DFT results

Cs<sub>3</sub>Ho<sub>3</sub>PuS<sub>8</sub> (cesium holmium plutonium sulfide) (space group R-3m, no. 166)
functional: r2SCAN+rVV10
Pu site magnetic moment without 4f moments: 4.00 Bohr magnetons